r²SCAN+U gives Ruddlesden–Popper Sr2FeO3F a density of 5.04 g/cm³ and an energy above competing phases of 3 meV/atom.
DFT-r2SCAN gives Mg14NbZn (space group P-6m2, #187) a density of 2.43 g/cm³.